Simulation summary

Formula & Symmetry & Method & Result \\
\hline
MgZnSn$_2$Sb$_4$ & I$\bar{4}$ & MACE-MPA-0 (machine-learned potential) & unit-cell volume 540.1 Å³; number of formula units Z 2 \\
ScWO$_4$ & Cmmm & r2SCAN & cell volume V 139.0 Å³; number of atoms in the cell 12 \\
HoCo9Hg2 & P4/mbm & PBE & volume of the conventional unit cell 331.9 Å³; number of atoms in the cell 24 \\
titanium monosilicide & Cmmm & PBEsol & unit cell volume 56.44 Å³; number of formula units Z 2 \\